Calculations on Rb₃KNp₂Te₆ (C2/m) with r2SCAN+rVV10 yield a d_NN(Np–Te) of 2.92 Å, a d_NN(K–Te) of 3.41 Å and a d_NN(Rb–Te) of 3.50 Å.

With r2SCAN meta-GGA, we obtain for Sc₁₂Mg₃Zr (P4/mmm) a Sc–Sc nearest-neighbor distance of 3.21 Å, a d_NN(Sc–Zr) of 3.21 Å and a d_NN(Sc–Mg) of 3.25 Å.

With r2SCAN meta-GGA, we obtain for SrIrF6·2H2O (P21/c) a d_NN(O–H) of 0.97 Å, a d_NN(H–F) of 1.73 Å, a d_NN(Ir–F) of 1.91 Å and a d_NN(Sr–F) of 2.44 Å.

With r2SCAN+U, we obtain for Na₂CeScCl₈ (P2/m) a d_NN(Sc–Cl) of 2.45 Å, a d_NN(Ce–Cl) of 2.70 Å and a d_NN(Na–Cl) of 2.75 Å.

Calculations on Eu₂(HPO₃)₃ (P1̄) with r2SCAN meta-GGA yield a d_NN(H–P) of 1.40 Å, a d_NN(P–O) of 1.51 Å and a d_NN(Eu–O) of 2.25 Å.

With r2SCAN meta-GGA, we obtain for La₂Pd₅Sb₃ (Cmc2₁) a d_NN(Pd–Sb) of 2.62 Å, a d_NN(La–Pd) of 3.06 Å and a d_NN(La–Sb) of 3.22 Å.

Calculations on YPt₂Zn₃ (P6/mmm) with r2SCAN meta-GGA yield a d_NN(Pt–Zn) of 2.61 Å and a d_NN(Y–Pt) of 3.04 Å.

With r2SCAN+rVV10, we obtain for Sr₁₁Cd₆Sb₁₂ (C2/m) a d_NN(Cd–Sb) of 2.79 Å, a Sb–Sb nearest-neighbor distance of 2.82 Å and a d_NN(Sr–Sb) of 3.26 Å.